Simulation summary

orthorhombic Hf2ZrN (Cmmm) was studied in DFT (r2SCAN), where its constant-volume heat capacity at 50 K equals 24.0 J/(mol K), its constant-volume heat capacity at 100 K equals 54.0 J/(mol K), its constant-volume heat capacity at 200 K equals 77.6 J/(mol K), its constant-volume heat capacity at 298 K equals 87.2 J/(mol K), its constant-volume heat capacity at 600 K equals 96.0 J/(mol K) and its constant-volume heat capacity at 1000 K equals 98.4 J/(mol K).